First-principles data

Formula, Symmetry, Method, Tuned short-range Fock exchange fraction α [%], Wannier function spread (tuning orbital) [Å²]
CdAs2O6, P-31m, an optimally tuned hybrid (PBE-based), 26.6, 0.90